Calculated properties

Within r²SCAN, Sn3PbSi2 [Imm2] (+2.4% biaxial strain in the (100) plane) is found to have a softest optical mode frequency at q = 0 (negative if unstable) of 35.46 cm^-1.

cubic TiCuZnIn [F-43m] was studied in MACE-MPA-0 (machine-learned potential), where its softest optical mode frequency at q = 0 (negative if unstable) equals 116.0 cm^-1.